Computed values

Task: estimate the GGA-PBEsol result for Fe3PtMn2 (space group Cmmm) (remark: doubtful; another spin order may be lower).
Answer: magnetic moment per formula unit 1.33 μB

Task: estimate the GGA-PBE result for YbBaTe4 (space group P4/nbm).
Answer: magnetic moment per formula unit 0.00 μB